{"compound": "tetragonal K2ZrI4Br2", "space_group": "I4/m, no. 87", "method": "TM", "volume of the conventional unit cell (18 atoms) [Å³]": 684.6}
{"compound": "orthorhombic NaAgS", "space_group": "Cmme, no. 67", "method": "r²SCAN", "volume of the conventional unit cell (12 atoms) [Å³]": 287.2, "volume per atom [Å³]": 23.93}
{"compound": "hexagonal TaP", "space_group": "P-6m2, no. 187", "method": "PET-OMAD-S (machine-learned potential)", "volume of the conventional unit cell [Å³]": 30.90, "number of atoms in the cell": 2}
{"compound": "tetragonal Co5Pt4", "space_group": "I4/mmm, no. 139", "method": "EAM (force field)", "volume of the conventional unit cell (Z = 2) [Å³]": 228.1}